LiGaMo4O8 (F-43m) by r2SCAN meta-GGA → ρ 6.42 g/cm^3, cohesion energy 5.45 eV per atom
barium scandium aluminum oxide (Ba6Sc2Al4O15) (No. 9) by r2SCAN meta-GGA → ρ 5.29 g/cm^3, energy relative to the most stable decomposition products 90 meV per atom, cohesion energy 6.09 eV per atom
amorphous Zn53In34Al13 oxide by r²SCAN+rVV10 (remark: a learned potential made the glass) → mass density 5.77 g/cm^3
CaV3O8 (P21/m) by r²SCAN+U → ρ 3.57 g/cm^3, energy relative to the most stable decomposition products 56 meV per atom
Ca2Al5F19 (P-1), no spin by r2SCAN meta-GGA → ρ 3.24 g/cm^3, cohesion energy 5.43 eV per atom
amorphous (ZrO2)0.837(Ta2O5)0.163 by r²SCAN+rVV10 (remark: a learned potential made the glass) → mass density 6.276 g/cm^3, Young's modulus 119.651 GPa, mean cationic coordination number ⟨CN⟩ 6.375, average bond length d_avg 2.096 Å, per-atom formation energy -3.459 eV per atom
barium palladium bismuth antimonide (Ba3Pd4Bi2Sb2) (No. 164) by r²SCAN+rVV10 → ρ 7.69 g/cm^3
Zr3Si2As4 (P4/nmm) by r2SCAN meta-GGA → ρ 6.27 g/cm^3, energy relative to the most stable decomposition products 64 meV per atom, cohesion energy 5.06 eV per atom, N(EF) 0.33 per eV per atom
Zr3O7 (P-1) by r²SCAN+rVV10 → ρ 5.27 g/cm^3, cohesion energy 7.18 eV per atom
calcium lead telluride (CaPbTe2) (No. 129) by r²SCAN+rVV10 → ρ 6.27 g/cm^3, cohesion energy 3.78 eV per atom
Sn3CSi2 (Imm2) by r2SCAN meta-GGA → ρ 4.823 g/cm^3, average nearest-neighbor distance 2.323 Å, lattice parameter a 3.155 Å, lattice parameter b 3.889 Å, c-axis lattice parameter 23.82 Å, mean C-site bond distance (CN = 4) 2.117 Å
amorphous Zr51Ti28La21 oxide by r²SCAN+rVV10 (remark: a learned potential made the glass) → mass density 5.302 g/cm^3, Young's modulus 121.754 GPa, mean cationic coordination number ⟨CN⟩ 6.495, average bond length d_avg 2.189 Å, per-atom formation energy -3.614 eV per atom
amorphous Y0.67Hf0.26Zr0.07O0.764N0.6 by r²SCAN+rVV10 (remark: a learned potential made the glass) → mass density 6.264 g/cm^3, Young's modulus 113.878 GPa, mean cationic coordination number ⟨CN⟩ 5.631, average bond length d_avg 2.254 Å, per-atom formation energy -2.824 eV per atom
pyrochlore Lu2V2O7 (Fd-3m) by r²SCAN+U → ρ 7.71 g/cm^3, energy relative to the most stable decomposition products 35 meV per atom
Al3CO2 (No. 143), nonmagnetic calculation by r²SCAN+rVV10 → ρ 3.33 g/cm^3, cohesion energy 5.94 eV per atom, N(EF) 0.086 per eV per atom
calcium tantalum vanadium oxide (Ca2TaVO6) (No. 14) by r²SCAN+U → ρ 5.81 g/cm^3